Computed values

With r2SCAN, we obtain for MoCo2Al (P4/mmm) a N(E) within ~0.2 eV of EF of 0.381 states/eV per atom, an avg. Fermi velocity vF of 4.594 10⁵ m/s, an isotropic shear modulus μ (Hill approximation) of 150.7 GPa, an isotropic Young's modulus in the Voigt–Reuss–Hill (VRH) scheme of 373.2 GPa, a stiffness matrix element C11 of 460.2 GPa and a stiffness matrix element C12 of 105.2 GPa.

With PBE, we obtain for CsCl-type cobalt monoaluminide (ε_[110] = +1.5%, uniaxial) a N(E) within ~0.2 eV of EF of 0.429 states/eV per atom, an E_strained − E_unstrained of 2.531 meV per atom and an axial stress under uniaxial loading (tensile positive) of 4.540 GPa.

With PBEsol, we obtain for NaAg2 (Fd-3m) (+1% biaxial strain in the (001) plane) a N(E) within ~0.2 eV of EF of 0.274 states/eV per atom, an unscreened plasma energy averaged over polarisation directions of 6.053 eV, a ħω_p,ab of 6.066 eV, an ωp ∥ c of 6.029 eV, an orientationally averaged ρλ figure of merit of 13.61 10⁻¹⁶ Ω m² and a ρλ perpendicular to the c-axis of 13.50 10⁻¹⁶ Ω m².

Calculations on Ru3Al (#225) with PBE yield a N(E) within ~0.2 eV of EF of 0.919 states/eV per atom, an avg. Fermi velocity vF of 2.219 10⁵ m/s, a spin polarisation near the Fermi level of -9.49 % and a highest spin magnetic moment among all atomic sites of 0.984 μB.

With PBE, we obtain for LaIrSi3 (#107) (ε_biax = +2% in the (001) plane) a N(E) within ~0.2 eV of EF of 0.349 states/eV per atom, an E_strained − E_unstrained of 9.555 meV per atom and an avg. in-plane stress (+ = tension) of 4.044 GPa.

With PW91, we obtain for the Cu3Ga (0001) surface (#194) (4.3 Å thick layer) (remark: doubtful) a N(E) within ~0.2 eV of EF of 0.264 states/eV per atom.

Calculations on NbPd2 (Immm) with optB88-vdW yield a N(E) within ~0.2 eV of EF of 0.630 states/eV per atom and an avg. Fermi velocity vF of 5.421 10⁵ m/s.

Calculations on AgAl (P213) (on the lattice of PdAl) with PBEsol yield a N(E) within ~0.2 eV of EF of 0.241 states/eV per atom.